Calculated properties

r²SCAN predicts that AlAu$_{6}$Zn$_{2}$ (C2/m) has a principal EFG component V$_{zz}$ at the Zn site of 2.25 ×10²¹ V/m², an asymmetry parameter of the electric field gradient at Zn of 0.90, a Zn quadrupolar coupling magnitude of 6.63 MHz, a highest nuclear quadrupole resonance frequency of zinc of 1.78 MHz, a principal EFG component V$_{zz}$ at the Al site of -1.25 ×10²¹ V/m² and an asymmetry parameter of the electric field gradient at Al of 0.45.
r2SCAN+rVV10 predicts that S$_{4}$ScTa (C2/m) has a principal EFG component V$_{zz}$ at the Sc site of 1.52 ×10²¹ V/m², an asymmetry parameter of the electric field gradient at Sc of 0.60, a Sc quadrupolar coupling magnitude of 8.11 MHz, a highest nuclear quadrupole resonance frequency of scandium of 1.67 MHz, a principal EFG component V$_{zz}$ at the Ta site of -18.2 ×10²¹ V/m² and an asymmetry parameter of the electric field gradient at Ta of 0.40.
r²SCAN predicts that NiRhSi (P4/nmm) has a principal EFG component V$_{zz}$ at the Ni site of 2.12 ×10²¹ V/m², an asymmetry parameter of the electric field gradient at Ni of 0.00, a Ni quadrupolar coupling magnitude of 8.30 MHz, a highest nuclear quadrupole resonance frequency of nickel of 4.15 MHz, a principal EFG component V$_{zz}$ at the Rh site of -5.45 ×10²¹ V/m² and an asymmetry parameter of the electric field gradient at Rh of 0.00.
r²SCAN predicts that GaIrPdZr (I$\bar{4}$m2) has a principal EFG component V$_{zz}$ at the Ga site of 2.89 ×10²¹ V/m², an asymmetry parameter of the electric field gradient at Ga of 0.00, a Ga quadrupolar coupling magnitude of 11.9 MHz and a highest nuclear quadrupole resonance frequency of gallium of 5.97 MHz.
r²SCAN gives MnPt$_{14}$Ti (P4/mmm) a principal EFG component V$_{zz}$ at the Ti site of -1.38 ×10²¹ V/m², an asymmetry parameter of the electric field gradient at Ti of 0.00, a Ti quadrupolar coupling magnitude of 8.21 MHz, a highest nuclear quadrupole resonance frequency of titanium of 1.76 MHz, a principal EFG component V$_{zz}$ at the Mn site of -0.22 ×10²¹ V/m² and an asymmetry parameter of the electric field gradient at Mn of 0.00.
r²SCAN predicts that MgY$_{2}$Zn$_{16}$ (R3m) has a principal EFG component V$_{zz}$ at the Mg site of -0.57 ×10²¹ V/m², an asymmetry parameter of the electric field gradient at Mg of 0.00, a Mg quadrupolar coupling magnitude of 2.73 MHz and a highest nuclear quadrupole resonance frequency of magnesium of 0.819 MHz.
r²SCAN predicts that TaPd2Cu (I4/mmm) has a principal EFG component V$_{zz}$ at the Ta site of 1.92 ×10²¹ V/m², an asymmetry parameter of the electric field gradient at Ta of 0.00, a Ta quadrupolar coupling magnitude of 147 MHz, a highest nuclear quadrupole resonance frequency of tantalum of 31.6 MHz, a principal EFG component V$_{zz}$ at the Pd site of -2.14 ×10²¹ V/m² and an asymmetry parameter of the electric field gradient at Pd of 0.00.
r2SCAN+U predicts that Mn$_{3}$O$_{8}$Zn$_{2}$ (P6$_{3}$mc) has a principal EFG component V$_{zz}$ at the Mn site of 5.44 ×10²¹ V/m², an asymmetry parameter of the electric field gradient at Mn of 0.10, a Mn quadrupolar coupling magnitude of 43.4 MHz and a highest nuclear quadrupole resonance frequency of manganese of 13.0 MHz.
r²SCAN predicts that Bi14MoO24 (P1) has a principal EFG component V$_{zz}$ at the Mo site of 3.04 ×10²¹ V/m², an asymmetry parameter of the electric field gradient at Mo of 0.48, a Mo quadrupolar coupling magnitude of 1.62 MHz and a highest nuclear quadrupole resonance frequency of molybdenum of 0.466 MHz.
r²SCAN predicts that Ta2Co2GaSb (I-42d) has a principal EFG component V$_{zz}$ at the Sb site of 2.82 ×10²¹ V/m², an asymmetry parameter of the electric field gradient at Sb of 0.00, a Sb quadrupolar coupling magnitude of 37.0 MHz and a highest nuclear quadrupole resonance frequency of antimony of 11.1 MHz.
r2SCAN+U predicts that Br$_{2}$Cl$_{4}$NpTl$_{2}$ (C2/m) has a principal EFG component V$_{zz}$ at the Tl site of -3.68 ×10²¹ V/m², an asymmetry parameter of the electric field gradient at Tl of 0.84, a principal EFG component V$_{zz}$ at the Br site of 7.12 ×10²¹ V/m², an asymmetry parameter of the electric field gradient at Br of 0.08, a Br quadrupolar coupling magnitude of 53.2 MHz and a highest nuclear quadrupole resonance frequency of bromine of 26.6 MHz.
r2SCAN+U predicts that Ba$_{2}$FeO$_{6}$W (Immm) has a principal EFG component V$_{zz}$ at the W site of -3.14 ×10²¹ V/m² and an asymmetry parameter of the electric field gradient at W of 0.38.
r²SCAN gives Pd$_{2}$Sc$_{4}$Zn$_{5}$ (P2/m) a principal EFG component V$_{zz}$ at the Pd site of 10.4 ×10²¹ V/m², an asymmetry parameter of the electric field gradient at Pd of 0.34, a Pd quadrupolar coupling magnitude of 167 MHz and a highest nuclear quadrupole resonance frequency of palladium of 49.0 MHz.
r²SCAN gives rhombohedral silver fulminate (AgCNO) a principal EFG component V$_{zz}$ at the Ag site of -17.9 ×10²¹ V/m², an asymmetry parameter of the electric field gradient at Ag of 0.20, a principal EFG component V$_{zz}$ at the C site of -1.38 ×10²¹ V/m², an asymmetry parameter of the electric field gradient at C of 0.57, a principal EFG component V$_{zz}$ at the O site of 22.9 ×10²¹ V/m² and an asymmetry parameter of the electric field gradient at O of 0.08.
r²SCAN gives AuP (Imma) a principal EFG component V$_{zz}$ at the P site of -7.37 ×10²¹ V/m² and an asymmetry parameter of the electric field gradient at P of 0.50.
r²SCAN gives BaSrZrO4 (I4mm) a principal EFG component V$_{zz}$ at the Ba site of -9.89 ×10²¹ V/m², an asymmetry parameter of the electric field gradient at Ba of 0.00, a Ba quadrupolar coupling magnitude of 56.5 MHz, a highest nuclear quadrupole resonance frequency of barium of 28.2 MHz, a principal EFG component V$_{zz}$ at the Sr site of -5.40 ×10²¹ V/m² and an asymmetry parameter of the electric field gradient at Sr of 0.00.
r2SCAN+U predicts that CsLiCeBr5 (C2/c) has a principal EFG component V$_{zz}$ at the Cs site of 7.02 ×10²¹ V/m², an asymmetry parameter of the electric field gradient at Cs of 0.10, a Cs quadrupolar coupling magnitude of 0.583 MHz, a highest nuclear quadrupole resonance frequency of cesium of 0.125 MHz, a principal EFG component V$_{zz}$ at the Li site of -0.024 ×10²¹ V/m² and an asymmetry parameter of the electric field gradient at Li of 0.67.
r2SCAN+rVV10 gives Al1 Cl6 Sc1 (C2, No. 5) a principal EFG component V$_{zz}$ at the Sc site of 0.87 ×10²¹ V/m², an asymmetry parameter of the electric field gradient at Sc of 0.24, a Sc quadrupolar coupling magnitude of 4.62 MHz, a highest nuclear quadrupole resonance frequency of scandium of 0.983 MHz, a principal EFG component V$_{zz}$ at the Al site of -0.164 ×10²¹ V/m² and an asymmetry parameter of the electric field gradient at Al of 0.49.
r²SCAN predicts that AsBePSi (I2$_{1}$2$_{1}$2$_{1}$) has a principal EFG component V$_{zz}$ at the Be site of -0.059 ×10²¹ V/m², an asymmetry parameter of the electric field gradient at Be of 0.81, a Be quadrupolar coupling magnitude of 0.075 MHz, a highest nuclear quadrupole resonance frequency of beryllium of 0.041 MHz, a principal EFG component V$_{zz}$ at the Si site of 0.12 ×10²¹ V/m² and an asymmetry parameter of the electric field gradient at Si of 0.90.
r2SCAN+rVV10 gives As$_{2}$NiRb$_{2}$ (Cmcm) a principal EFG component V$_{zz}$ at the Ni site of -5.82 ×10²¹ V/m², an asymmetry parameter of the electric field gradient at Ni of 0.08, a Ni quadrupolar coupling magnitude of 22.8 MHz, a highest nuclear quadrupole resonance frequency of nickel of 11.4 MHz, a principal EFG component V$_{zz}$ at the As site of 18.6 ×10²¹ V/m² and an asymmetry parameter of the electric field gradient at As of 0.05.
r²SCAN gives PTeU (I4/mmm) a principal EFG component V$_{zz}$ at the P site of 11.8 ×10²¹ V/m², an asymmetry parameter of the electric field gradient at P of 0.87, a principal EFG component V$_{zz}$ at the Te site of 1.42 ×10²¹ V/m² and an asymmetry parameter of the electric field gradient at Te of 0.60.
r²SCAN gives C$_{2}$N$_{3}$Ti$_{8}$ (C2/m) a principal EFG component V$_{zz}$ at the C site of 0.59 ×10²¹ V/m² and an asymmetry parameter of the electric field gradient at C of 0.03.
r2SCAN+U predicts that NaO$_{8}$PuSeW (I$\bar{4}$) has a principal EFG component V$_{zz}$ at the Na site of -0.041 ×10²¹ V/m², an asymmetry parameter of the electric field gradient at Na of 0.18, a Na quadrupolar coupling magnitude of 0.104 MHz, a highest nuclear quadrupole resonance frequency of sodium of 0.052 MHz, a principal EFG component V$_{zz}$ at the W site of 12.3 ×10²¹ V/m² and an asymmetry parameter of the electric field gradient at W of 0.13.
r2SCAN+U predicts that CdCs$_{5}$F$_{15}$Ni$_{4}$ (P6$_{3}$/mmc) has a principal EFG component V$_{zz}$ at the Cd site of 2.26 ×10²¹ V/m² and an asymmetry parameter of the electric field gradient at Cd of 0.00.